DFT results

Formula & Symmetry & Functional & Result \\
\hline
Pt2InSn & P-6m2 & r2SCAN & V$_{zz}$ at the In nucleus 8.44 ×10²¹ V/m²; indium electric field gradient (EFG) asymmetry parameter 0.00; unsigned quadrupole coupling constant (QCC) of In 158 MHz; highest ν$_{NQR}$(In) 26.3 MHz; V$_{zz}$ at the Sn nucleus 6.39 ×10²¹ V/m²; tin electric field gradient (EFG) asymmetry parameter 0.00 \\
C$_{38}$H$_{28}$N$_2$O$_8$ & P-1 & r2SCAN+rVV10 & V$_{zz}$ at the N nucleus -8.11 ×10²¹ V/m²; nitrogen electric field gradient (EFG) asymmetry parameter 0.25; unsigned quadrupole coupling constant (QCC) of N 4.01 MHz; highest ν$_{NQR}$(N) 3.25 MHz \\
Zn$_2$NiHf & Cmcm & r2SCAN & V$_{zz}$ at the Hf nucleus 19.8 ×10²¹ V/m²; hafnium electric field gradient (EFG) asymmetry parameter 0.67; unsigned quadrupole coupling constant (QCC) of Hf 1616 MHz; highest ν$_{NQR}$(Hf) 330 MHz; V$_{zz}$ at the Ni nucleus 4.16 ×10²¹ V/m²; nickel electric field gradient (EFG) asymmetry parameter 0.95 \\
Zn$_2$TlRbCl$_8$ & P-1 & r2SCAN+rVV10 & V$_{zz}$ at the Rb nucleus 2.14 ×10²¹ V/m²; rubidium electric field gradient (EFG) asymmetry parameter 0.66; unsigned quadrupole coupling constant (QCC) of Rb 6.91 MHz; highest ν$_{NQR}$(Rb) 3.69 MHz; V$_{zz}$ at the Tl nucleus -50.3 ×10²¹ V/m²; thallium electric field gradient (EFG) asymmetry parameter 0.32 \\
SnAlRu$_2$ & P4/mmm & r2SCAN & V$_{zz}$ at the Ru nucleus -1.82 ×10²¹ V/m²; ruthenium electric field gradient (EFG) asymmetry parameter 0.19; unsigned quadrupole coupling constant (QCC) of Ru 20.2 MHz; highest ν$_{NQR}$(Ru) 6.02 MHz; V$_{zz}$ at the Al nucleus -0.53 ×10²¹ V/m²; aluminum electric field gradient (EFG) asymmetry parameter 0.00 \\
CrMg$_2$LaN$_4$ & Pmn2$_1$ & r2SCAN & V$_{zz}$ at the La nucleus 8.66 ×10²¹ V/m²; lanthanum electric field gradient (EFG) asymmetry parameter 0.39; unsigned quadrupole coupling constant (QCC) of La 43.1 MHz; highest ν$_{NQR}$(La) 9.10 MHz; V$_{zz}$ at the Mg nucleus -0.83 ×10²¹ V/m²; magnesium electric field gradient (EFG) asymmetry parameter 0.73 \\
CrVB & Cmcm & r2SCAN & V$_{zz}$ at the V nucleus -0.87 ×10²¹ V/m²; vanadium electric field gradient (EFG) asymmetry parameter 0.70; unsigned quadrupole coupling constant (QCC) of V 1.09 MHz; highest ν$_{NQR}$(V) 0.222 MHz; V$_{zz}$ at the Cr nucleus -1.23 ×10²¹ V/m²; chromium electric field gradient (EFG) asymmetry parameter 0.46 \\
Fr2ThI6 & Fm-3m & r2SCAN+rVV10 & V$_{zz}$ at the Fr nucleus 0.00 ×10²¹ V/m²; V$_{zz}$ at the Th nucleus 0.00 ×10²¹ V/m²; V$_{zz}$ at the I nucleus 5.49 ×10²¹ V/m²; iodine electric field gradient (EFG) asymmetry parameter 0.00; unsigned quadrupole coupling constant (QCC) of I 91.4 MHz; highest ν$_{NQR}$(I) 27.4 MHz \\
Al$_3$Zn$_3$Ba & P2$_1$/m & r2SCAN & V$_{zz}$ at the Ba nucleus 3.52 ×10²¹ V/m²; barium electric field gradient (EFG) asymmetry parameter 0.04; unsigned quadrupole coupling constant (QCC) of Ba 20.1 MHz; highest ν$_{NQR}$(Ba) 10.0 MHz \\
TlNpO$_5$C & P6$_3$/mmc & r2SCAN+U & V$_{zz}$ at the Tl nucleus 3.87 ×10²¹ V/m²; thallium electric field gradient (EFG) asymmetry parameter 0.04; V$_{zz}$ at the C nucleus 2.80 ×10²¹ V/m²; carbon electric field gradient (EFG) asymmetry parameter 0.01 \\
Ba4Au3S & Pm & r2SCAN & V$_{zz}$ at the S nucleus -0.45 ×10²¹ V/m²; sulfur electric field gradient (EFG) asymmetry parameter 0.93; unsigned quadrupole coupling constant (QCC) of S 0.750 MHz; highest ν$_{NQR}$(S) 0.426 MHz \\
NiCa$_2$B$_{10}$ & Pbam & r2SCAN & V$_{zz}$ at the Ca nucleus 1.13 ×10²¹ V/m²; calcium electric field gradient (EFG) asymmetry parameter 0.52; unsigned quadrupole coupling constant (QCC) of Ca 1.11 MHz; highest ν$_{NQR}$(Ca) 0.232 MHz; V$_{zz}$ at the Ni nucleus 7.24 ×10²¹ V/m²; nickel electric field gradient (EFG) asymmetry parameter 0.18 \\
LaPdIrO6 & P-31c & r2SCAN & V$_{zz}$ at the La nucleus -8.12 ×10²¹ V/m²; lanthanum electric field gradient (EFG) asymmetry parameter 0.00; unsigned quadrupole coupling constant (QCC) of La 40.4 MHz; highest ν$_{NQR}$(La) 8.67 MHz; V$_{zz}$ at the O nucleus -9.34 ×10²¹ V/m²; oxygen electric field gradient (EFG) asymmetry parameter 0.60 \\
Ag$_2$Mg$_3$La & P6/mmm & r2SCAN & V$_{zz}$ at the La nucleus 1.50 ×10²¹ V/m²; lanthanum electric field gradient (EFG) asymmetry parameter 0.00; unsigned quadrupole coupling constant (QCC) of La 7.49 MHz; highest ν$_{NQR}$(La) 1.60 MHz; V$_{zz}$ at the Mg nucleus 0.74 ×10²¹ V/m²; magnesium electric field gradient (EFG) asymmetry parameter 0.49 \\
AlNa$_2$CsSb$_2$ & Ibam & r2SCAN+rVV10 & V$_{zz}$ at the Cs nucleus -11.0 ×10²¹ V/m²; cesium electric field gradient (EFG) asymmetry parameter 0.62; unsigned quadrupole coupling constant (QCC) of Cs 0.915 MHz; highest ν$_{NQR}$(Cs) 0.188 MHz; V$_{zz}$ at the Na nucleus -1.49 ×10²¹ V/m²; sodium electric field gradient (EFG) asymmetry parameter 0.43 \\
Np$_2$H$_2$TeS & P-3m1 & r2SCAN & V$_{zz}$ at the S nucleus 0.89 ×10²¹ V/m²; sulfur electric field gradient (EFG) asymmetry parameter 0.00; unsigned quadrupole coupling constant (QCC) of S 1.49 MHz; highest ν$_{NQR}$(S) 0.746 MHz \\
GaFe$_4$V & C2/m & r2SCAN & V$_{zz}$ at the V nucleus 1.29 ×10²¹ V/m²; vanadium electric field gradient (EFG) asymmetry parameter 0.22; unsigned quadrupole coupling constant (QCC) of V 1.62 MHz; highest ν$_{NQR}$(V) 0.344 MHz; V$_{zz}$ at the Ga nucleus 3.76 ×10²¹ V/m²; gallium electric field gradient (EFG) asymmetry parameter 0.27 \\
CsFePO4·6H2O & P1 & r2SCAN+U & V$_{zz}$ at the P nucleus -0.154 ×10²¹ V/m²; phosphorus electric field gradient (EFG) asymmetry parameter 0.82 \\
ZnPdTi$_6$ & Pm-3 & r2SCAN & V$_{zz}$ at the Ti nucleus 4.38 ×10²¹ V/m²; titanium electric field gradient (EFG) asymmetry parameter 0.46; unsigned quadrupole coupling constant (QCC) of Ti 26.2 MHz; highest ν$_{NQR}$(Ti) 5.49 MHz; V$_{zz}$ at the Pd nucleus -0.04 ×10²¹ V/m²; V$_{zz}$ at the Zn nucleus -0.06 ×10²¹ V/m² \\
Co2Ge3 & C2/c & r2SCAN & V$_{zz}$ at the Co nucleus -2.91 ×10²¹ V/m²; cobalt electric field gradient (EFG) asymmetry parameter 0.88; unsigned quadrupole coupling constant (QCC) of Co 29.5 MHz; highest ν$_{NQR}$(Co) 5.80 MHz \\
CdGeAsP & Cc & r2SCAN & V$_{zz}$ at the As nucleus -18.1 ×10²¹ V/m²; arsenic electric field gradient (EFG) asymmetry parameter 0.72; unsigned quadrupole coupling constant (QCC) of As 136 MHz; highest ν$_{NQR}$(As) 73.7 MHz; V$_{zz}$ at the P nucleus -6.85 ×10²¹ V/m²; phosphorus electric field gradient (EFG) asymmetry parameter 0.83 \\
RhVNb$_2$ & P4$_2$/mmc & r2SCAN & V$_{zz}$ at the Nb nucleus 12.3 ×10²¹ V/m²; niobium electric field gradient (EFG) asymmetry parameter 0.14; unsigned quadrupole coupling constant (QCC) of Nb 95.3 MHz; highest ν$_{NQR}$(Nb) 15.8 MHz; V$_{zz}$ at the V nucleus 0.15 ×10²¹ V/m²; vanadium electric field gradient (EFG) asymmetry parameter 0.00 \\
AgMnP$_2$O$_8$ & C2/m & r2SCAN+U & V$_{zz}$ at the P nucleus -2.09 ×10²¹ V/m²; phosphorus electric field gradient (EFG) asymmetry parameter 0.05 \\
BiInLa$_4$O & Cmcm & r2SCAN+rVV10 & V$_{zz}$ at the In nucleus -2.38 ×10²¹ V/m²; indium electric field gradient (EFG) asymmetry parameter 0.70; unsigned quadrupole coupling constant (QCC) of In 44.4 MHz; highest ν$_{NQR}$(In) 7.10 MHz; V$_{zz}$ at the Bi nucleus 10.8 ×10²¹ V/m²; bismuth electric field gradient (EFG) asymmetry parameter 0.86 \\